Within r²SCAN+rVV10, RbAuCl3 [P21/c, no. 14] is found to have a ρ of 4.53 g cm⁻³, a signed distance to the hull of all other phases (positive above) of -2 meV per atom and a cohesive energy of 2.97 eV atom⁻¹.
CaAl2Ge2 [P-3m1, no. 164] was studied in PBE, where its ρ equals 3.63 g cm⁻³, its signed distance to the hull of all other phases (positive above) equals -94 meV per atom, its cohesive energy equals 3.64 eV atom⁻¹ and its DOS at EF equals 0.12 per eV per atom.
Within r²SCAN+D4, alpha-platinic oxide [P-3m1, no. 164] is found to have a ρ of 10.84 g cm⁻³ and a signed distance to the hull of all other phases (positive above) of 64 meV per atom. Experiment gives PtO2 (P-3m1) a density of 10.2 g/cm³.
ThPtSn [F-43m, no. 216] was studied in r²SCAN+rVV10, where its ρ equals 11.67 g cm⁻³ and its cohesive energy equals 6.50 eV atom⁻¹.